crystal & symmetry & system & method & remark & result \\
\hline
P63/mmc Co(0001) on Pnma TiSi(001) & - & - & r²SCAN+rVV10 & - & work of separation W$_{sep}$ 3.43 J/m2; minimum distance across the interface d$_{min}$ 2.24 Å; contact potential difference 1.11 eV \\
LiZn$_2$InO$_4$ & I-42m & - & r2SCAN meta-GGA & - & directionally averaged hole effective mass (harmonic mean) 0.721 m₀ \\
Mg$_2$SiO$_4$ & P-3m1 & at 300 K & r2SCAN meta-GGA & - & phonon frequency at 50% of cumulative κ$_{lat}$ (grain size 100 nm) 150 cm-1; phonon frequency at 90% of cumulative κ$_{lat}$ (grain size 100 nm) 341 cm-1 \\
TiGeTe$_4$ & Cmc2$_1$ & - & r²SCAN+SOC & The undoped crystal's own electrons and holes change the coefficient by 10 μV/K or more up to 10¹⁸ per cm³ at 300 K, up to 10¹⁹ at 600 K and up to 10²⁰ at 900 K, and the second set's often at heavier doping and lower temperature too. Those values hang on the gap, and on giving electrons and holes the same relaxation time. r2SCAN usually makes a gap too narrow & undoped thermopower S at room temperature with relaxation time inversely proportional to the DOS 290 μV K⁻¹; undoped thermopower S at 600 K with relaxation time inversely proportional to the DOS 146 μV K⁻¹; undoped thermopower S at 900 K with relaxation time inversely proportional to the DOS 103 μV K⁻¹ \\
CsCl-type ZrIr & - & - & r2SCAN meta-GGA & - & computed band gap E$_g$ 0.00 eV \\
CoPdNi$_4$ & Cmmm & +1.5% biaxial strain in the (001) plane & PBEsol+DMFT & - & largest paramagnetic-state d-shell local moment at long times 1.676 μB; largest instantaneous d-shell moment m$_{inst}$ 1.900 μB \\
a-Ge$_{44}$Se$_{56}$ & - & - & r²SCAN+rVV10 & a learned potential made the glass & mass density 4.621 g/cm^3; Young's modulus 23.428 GPa; mean coordination number (MCN) 2.870; mean bond length ⟨d⟩ 2.464 Å; energy of formation ΔE$_f$ -0.156 eV atom⁻¹ \\
YAgOTe & P4/nmm & - & r2SCAN meta-GGA & - & conduction-band effective mass 0.60 m₀ \\
L12 ScAl$_3$ & - & - & HSE06 hybrid DFT & - & computed band gap E$_g$ 0.00 eV \\
Mg$_4$Ni$_5$Sn$_6$ & R3m & - & r2SCAN meta-GGA & - & modulus of elasticity in shear 43.4 GPa; Young's modulus 112 GPa; Poisson ratio 0.29; ρ 6.49 g/cm^3; bulk modulus 88.9 GPa; universal anisotropy 0.04 \\
SrB$_2$Se$_4$ & Cc & - & HSE06 hybrid DFT & - & computed band gap E$_g$ 3.02 eV \\
Ti$_2$Ru$_3$Al & P4/mmm & +1.2% biaxial strain in the (001) plane & HSE06 hybrid DFT & - & computed band gap E$_g$ 0.00 eV \\
In2V0.75Ti0.25O5 & Pna21 & random alloy & r²SCAN+U & - & heat of mixing 0.0 meV per atom; alloy interaction parameter 0.001 eV per shared site; net magnetic spin moment μ$_{spin}$ 0.09 μB/atom; ρ 6.35 g/cm^3; (V − V$_{Vegard}$)/V$_{Vegard}$ 0.0 % \\
single-layer SnS$_2$ supported on ZrSiS & - & - & r²SCAN+rVV10 & - & unrelaxed W$_{sep}$ 0.247 J/m2; interfacial spacing 3.332 Å; contact work function 4.826 eV; ΔE$_{vac}$ on adding the sheet 0.390 eV \\
ZnSiSb2 & I-42d & +1% biaxial strain in the (100) plane, other dimensions held & HSE06 hybrid DFT & without LO-TO splitting & maximum zone-center phonon frequency (no LO-TO splitting) 343 cm-1 \\
Ta$_2$V$_3$Cu & P6$_3$/mmc & - & r2SCAN meta-GGA & - & C11 301 GPa; C12 164 GPa; C13 137 GPa; C33 378 GPa; C44 73.8 GPa \\
V$_2$AuGa & P4/mmm & - & r2SCAN meta-GGA & - & magnitude of the Ga quadrupole coupling constant 25.7 MHz; highest nuclear quadrupole resonance frequency of gallium 12.9 MHz \\
Ba$_2$Zr$_2$N$_5$ & P4/mmm & - & MACE-MPA-0 (machine-learned potential) & - & volume 18.1 Å³ per atom \\
Ta$_7$CrAu$_4$ & I4mm & - & PET-OMat-S (machine-learned potential) & - & heat of formation -0.06 eV atom⁻¹ \\
Sr$_2$GeSiAs$_4$ & I-4 & - & HSE06 hybrid DFT & - & computed band gap E$_g$ 1.01 eV \\
TiO$_2$(110) [P4$_2$/mnm] on top of hexagonal Si$_3$N$_4$(11-20) & - & - & r²SCAN+rVV10 with HSE06 band edges & - & hole barrier from TiO$_2$ into Si$_3$N$_4$ 0.51 eV; electron barrier from Si$_3$N$_4$ into TiO$_2$ -1.91 eV \\
SrZnOS & Cmc2$_1$ & - & r²SCAN shifted to the HSE06 gap & - & a-axis refractive index at 589 nm 2.19; refractive index at 589 nm for light polarized along b 2.06; refractive index n in the crystallographic c direction at λ = 589 nm 2.04 \\
body-centered cubic Mo(110)/orthorhombic SrZnO$_2$(100) stack & - & - & r²SCAN+rVV10 with HSE06 band edges & this method failed a lab check: a barrier's change between two metals on one substrate & φ$_{Bn}$ 1.93 eV; φ$_{Bp}$ 1.93 eV \\
Mg$_2$In$_2$Se$_4$S & P-3m1 & - & HSE06 hybrid DFT & - & high-frequency dielectric constant 5.92; refractive index 2.43; birefringence Δn 0.044; sub-bandgap reflectance 0.174; clamped-ion polarisability 33.1 Å³ per formula unit \\
Ba$_2$MnZrO$_6$ & Fm-3m & at 600 K & r²SCAN+U & - & lattice thermal conductivity 5.2 W/mK; isotopically pure lattice thermal conductivity 5.2 W/mK; lattice thermal conductivity at a crystallite size of 100 nm 3.8 W/mK; phonon thermal diffusivity D$_{ph}$ 1.8 mm²/s; constant-volume volumetric heat capacity ρc_v 2.96 MJ/(m³ K); heat-capacity-weighted anharmonic phonon linewidth as a percentage of frequency 3.6 \\
Zr2SnSSe5 & Cm & +1.6% biaxial strain in the (001) plane & PET-MAD-S 1.6+D3(BJ) (machine-learned potential) & - & volume 25.7 Å³ per atom \\
RbCeCuSe3 & Cmcm & (010) surface & r²SCAN+rVV10 & - & surface formation energy 0.37 J/m2 \\
SiSSe & Ima2 & -1% biaxial strain in the (010) plane & B1WC & - & computed minimum direct energy gap 3.831 eV \\
Cd$_3$ZnO$_4$ & Cmmm & - & HSE06+SOC & - & intrinsic carrier concentration at 600 K 5.6e+15 cm^-3; intrinsic carrier concentration at 900 K 2.2e+17 cm^-3 \\
CrTeS & P3m1 & - & r²SCAN+rVV10 & - & magnetization M 0.85 μB/atom \\
Pb$_4$Sn$_4$SeTe$_7$ & R3m & at 6 GPa & MACE-MPA-0 (machine-learned potential) & - & volume 29.7 Å³ per atom \\
KLi$_4$AlO$_4$ & P2$_1$/c & - & r2SCAN meta-GGA & - & C46 4.0 GPa \\